Computed values

tetragonal NbMoN (No. 129)
functional: PBEsol+DMFT
Sommerfeld coefficient γ: 2.073 mJ/(mol K²)

CrFeIr2 (Pmmm)
functional: PBEsol+DMFT
Sommerfeld coefficient γ: 30.092 mJ/(mol K²)

Hf2Ru (I4/mmm)
functional: PBEsol+DMFT
Sommerfeld coefficient γ: 6.837 mJ/(mol K²)

tetragonal ordered Hf0.5Ti0.5Ag (No. 99), 1 + 1 superlattice
functional: PBEsol+DMFT
Sommerfeld coefficient γ: 1.708 mJ/(mol K²)

hexagonal RuI3 (No. 193)
functional: PBEsol+DMFT
Sommerfeld coefficient γ: 14.452 mJ/(mol K²)

D022 VPt3, +2.4% biaxial strain in the (001) plane
functional: PBEsol+DMFT
Sommerfeld coefficient γ: 13.800 mJ/(mol K²)

monoclinic IrCo4Ni (No. 5)
functional: PBEsol+DMFT
Sommerfeld coefficient γ: 61.44 mJ/(mol K²)

perovskite Ti3AlN, +3.6% uniaxial strain along [001], other dimensions held
functional: PBEsol+DMFT
Sommerfeld coefficient γ: 11.730 mJ/(mol K²)